## orthorhombic MgNiFeSnSe4 in Pmm2
r2SCAN+rVV10 results
formation energy: -0.61 eV atom⁻¹